First-principles data

formula; space group; case; theory; result
CsSbO(OH)₄; P1̄; -; r²SCAN shifted to the HSE06 gap; "direct absorption onset at α = 1 μm⁻¹ 5.79 eV; computed absorption onset relative to the band gap 0.36 eV; direct absorption onset at α = 10 μm⁻¹ 6.48 eV; direct absorption coefficient at 589 nm 0.00 per μm; photovoltaic efficiency limit of a 0.5 μm film from direct optical transitions 0.0 %"
Rb3BeH5; I4/mcm; -; DFT (r2SCAN); "me* (DOS) 2.3 m0; conduction band effective density of states Nc at 300 K 8.6e+19 cm^-3; energy separation between the two lowest conduction bands 0.00 eV; hole effective mass mp* 1.1 m0; hole DOS effective mass 1.0 m0; effective density of states in the valence band at 300 K 2.7e+19 cm^-3"
FeMnAl₂; P4/mmm; neutral Fe-on-Mn antisite, 32 atoms per supercell; PBEsol+DMFT; "largest screened d-shell local moment in the paramagnetic phase 2.882 μB; maximum instantaneous local moment of a d shell 3.164 μB"
film of ZnPtF₆(011̄2) on FeAs₂(010); -; -; r²SCAN+rVV10; "W_sep 0.70 J/m²; shortest film–substrate distance 2.13 Å; interface dipole potential 1.75 eV"